Computed values

crystal; space group; method; result
matlockite-type BaFI; -; r²SCAN; "conventional cell volume 175.5 Å³; number of atoms in the cell 6"
chalcopyrite lithium aluminum telluride; -; PET-OMat-S+D3(BJ) (machine-learned potential); conventional cell volume (Z = 4) 462.1 Å³
tetragonal Pb3STe2; I4/mmm; PET-MAD-S 1.6 (machine-learned potential); conventional cell volume (12 atoms) 388.9 Å³
Sr2SeTe; R-3m; PET-OMAD-S (machine-learned potential); "conventional cell volume (hexagonal axes, 12 atoms) 393.1 Å³; volume per atom 32.76 Å³"
hexagonal La5In3; P63/mcm; r²SCAN; conventional cell volume (16 atoms) 559.5 Å³
monoclinic Ag15Au2Ir15S32; C2/m; r2SCANh; "conventional cell volume 2516 Å³; number of atoms in the cell 128; volume per atom 19.66 Å³"
trigonal MgCd5S2Te4; P3m1; LDA; "conventional cell volume 351.5 Å³; number of atoms in the cell 12"
rhombohedral Pb2BiSbO6; R-3; r²SCAN; conventional cell volume (hexagonal axes, Z = 3) 454.5 Å³
cubic beryllium molybdate; F-43m; PET-OMat-S (machine-learned potential); "conventional cell volume (Z = 4) 480.0 Å³; volume per atom 20.00 Å³"
Cd3Zn; Pm-3m; TPSS; conventional cell volume (4 atoms) 79.07 Å³
KNaTiF6; P4/nmm; r²SCAN; "conventional cell volume 284.2 Å³; number of formula units Z 2; volume per atom 15.79 Å³"
cubic VNi; Pm-3m; PBEsol; "conventional cell volume 23.79 Å³; number of formula units Z 1"
Y3Au4; R-3; SevenNet-0 (machine-learned potential); "conventional cell volume (hexagonal axes) 961.4 Å³; number of atoms in the cell 42"
hcp Cu; P63/mmc; GFN1-xTB (tight binding); conventional cell volume (2 atoms) 27.98 Å³
monoclinic TlPb2OsO6; P21/c; r²SCAN; "conventional cell volume 312.4 Å³; number of atoms in the cell 20; volume per atom 15.62 Å³"
ZnCd3STe3; Cm; PBEsol+D3; "conventional cell volume (16 atoms) 470.2 Å³; volume per atom 29.39 Å³"
monoclinic RbNaPdO2; P21/m; r²SCAN; "conventional cell volume (10 atoms) 153.3 Å³; volume per atom 15.33 Å³"
monoclinic Sc2InN3; C2/m; MACE-MPA-0 (machine-learned potential); "conventional cell volume 286.6 Å³; number of formula units Z 4"
orthorhombic LaAu4Ge; Cmcm; r²SCAN; "conventional cell volume (24 atoms) 497.0 Å³; volume per atom 20.71 Å³"
Li; Fm-3m; PET-OMAD-S (machine-learned potential); "conventional cell volume 80.89 Å³; number of atoms in the cell 4; volume per atom 20.22 Å³"
tetragonal ordered BaMg2PSb0.5As0.5; I4mm; LDA; "conventional cell volume (20 atoms) 576.6 Å³; volume per atom 28.83 Å³"
TaNbO5; Pmc21; SevenNet-0 (machine-learned potential); "conventional cell volume 261.9 Å³; number of formula units Z 2; volume per atom 18.71 Å³"
Rh3Ir4Pt2; C2/m; r²SCAN; conventional cell volume (Z = 2) 257.0 Å³
tetragonal MgNbNi2; P4/mmm; HSE06; "conventional cell volume (4 atoms) 54.92 Å³; volume per atom 13.73 Å³"
orthorhombic NbW3S8; Pmm2; PBE+D3(BJ); "conventional cell volume (12 atoms) 211.8 Å³; volume per atom 17.65 Å³"
trigonal Te2MoO9; P-3m1; PBEsol; "conventional cell volume 162.3 Å³; number of atoms in the cell 12; volume per atom 13.53 Å³"
hexagonal BaRh6Si4; P-6m2; r²SCAN; "conventional cell volume 166.1 Å³; number of atoms in the cell 11"
AcNiGe3; I4mm; LDA; "conventional cell volume 187.0 Å³; number of formula units Z 2"
tetragonal Na2ZnSiTe4; I-42m; r2SCAN+rVV10; "conventional cell volume 446.1 Å³; number of formula units Z 2; volume per atom 27.88 Å³"
Li2ThCl6; P-31m; r2SCAN+rVV10; conventional cell volume (Z = 1) 213.5 Å³
rhombohedral Hg4ZnSe5; R3m; r2SCAN+rVV10; "conventional cell volume (hexagonal axes) 828.6 Å³; number of formula units Z 3; volume per atom 27.62 Å³"
monoclinic BaMgCrF7; P21/c; r2SCAN+U; conventional cell volume (40 atoms) 516.0 Å³